Calculated properties

With DFT (LDA), we obtain for the (110) facet of Al₂GeS (I4̄2d) (5.9 Å thick) (remark: doubtful: it includes the strain energy of another functional's geometry) a specific surface energy of 0.87 J/m^2. With DFT-HSE06, we obtain for the (110) facet of AgBSe₂ (I4̄2d) (8.0 Å thick) a specific surface energy of 0.13 J/m^2. Calculations on the (101) facet of Sm₂BeGa₂O₇ (P4̄2₁m) with DFT-r2SCAN yield a specific surface energy of 1.19 J/m^2. Calculations on the (100) surface of CuZr3(P2O7)4 (P1) with DFT-r2SCAN yield a specific surface energy of 0.65 J/m^2. Calculations on the (101̄0) facet of Ni₂In₃ (P3̄m1) (nonmagnetic calculation) with DFT-r2SCAN yield a specific surface energy of 1.19 J/m^2. With DFT-r2SCAN, we obtain for the (130) facet of V₄Si₂C (Pbam) (outermost layer V, subsurface V and V) a specific surface energy of 2.66 J/m^2. Calculations on the (111) surface of TaVCo (Amm2) with DFT-r2SCAN yield a specific surface energy of 3.05 J/m^2. Calculations on the (110) surface of CaMg5La4 (P4/mmm) (11.1 Å film) with SOGGA (remark: doubtful: it includes the strain energy of another functional's geometry) yield a specific surface energy of 0.87 J/m^2. With DFT-r2SCAN, we obtain for the (111) facet of Sr₂Au₅Zn₅ (Pmmm) a specific surface energy of 0.90 J/m^2. Calculations on the (111) facet of Sr₃As₄ (Fdd2) with DFT-r2SCAN yield a specific surface energy of 0.55 J/m^2. Calculations on the (110) facet of MgHf₃Pt₂ (Pmc2₁) (7.8 Å thick) with MS1 (remark: doubtful: it includes the strain energy of another functional's geometry) yield a specific surface energy of 1.92 J/m^2. With r2SCAN+rVV10, we obtain for the (001) facet of ordered Hg₀.₇₅Cd₀.₂₅S (I4̄2m) (outermost layer half a plane of Hg, subsurface 2 S) a specific surface energy of 0.32 J/m^2. With r2SCAN+U, we obtain for the (100) surface of K2NaNiF6 (I4/mmm) (ending in 2 F over K2NaNiF2) a specific surface energy of 0.55 J/m^2. Calculations on the (001) surface of C4H14CdCl4N2 (P21/c) (ending in H (out of HCl) over Cl (out of HCl) and H) with r2SCAN+rVV10 yield a specific surface energy of 0.23 J/m^2. With DFT-r2SCAN, we obtain for the (111) facet of bcc elemental iron a specific surface energy of 2.76 J/m^2. Experimentally, Fe (Im-3m) has a mean surface energy of 2.1 J/m² (generally measured just below the melting point). With DFT-r2SCAN, we obtain for the (10-14) surface of Th2Mn3Al (R-3m) a specific surface energy of 1.47 J/m^2. With r2SCAN+rVV10, we obtain for the (10-11) surface of La2RuOs3 (R-3m) a specific surface energy of 1.76 J/m^2. Calculations on the (10-14) surface of AgCoS2 (R-3m) (ending in S over AgCo) with DFT-r2SCAN yield a specific surface energy of 1.10 J/m^2. With r2SCAN+rVV10, we obtain for the (102) facet of ordered Mg₀.₅Zn₀.₅Te (I4̄2d) (outermost layer Te, subsurface Mg₂Zn₂Te₂) a specific surface energy of 0.45 J/m^2. With DFT-r2SCAN, we obtain for the (101̄2) facet of LaYCu₂Si₂ (P3̄m1) (outermost layer Si, subsurface Cu) a specific surface energy of 1.25 J/m^2. With DFT-r2SCAN, we obtain for the (202̄1) facet of RhSn (P6̄2m) a specific surface energy of 1.39 J/m^2. Calculations on the (110) surface of ZnHfN2 (I-42d) (9.9 Å film) with DFT-HSE06 yield a specific surface energy of 1.74 J/m^2. With r2SCAN+rVV10, we obtain for the (010) facet of mercuric cyanamide (HgCN₂) (P2₁/c) (outermost layer CN₂, subsurface Hg) a specific surface energy of 0.56 J/m^2. Calculations on the (101̄1) facet of ordered CdTe₀.₈Se₀.₂ (P3m1) with DFT-r2SCAN (remark: perhaps lowered by a distortion) yield a specific surface energy of 0.30 J/m^2.